Simulation summary

| compound | space group | system | theory | lowest optical phonon at the zone centre (negative if imaginary) [cm⁻¹] |
|---|---|---|---|---|
| Li1 Se2 Zr1 | P-3m1 | -1.5% uniaxial strain along [0001] | r2SCAN | 145.8 |